r²SCAN+SOC gives LaCo2SiP (I4mm, #107) a La orbital moment for magnetization along the c axis of -0.001 μB, a Co orbital moment for magnetization along the c axis of 0.027 μB and a Si orbital moment for magnetization along the a axis of 0.000 μB.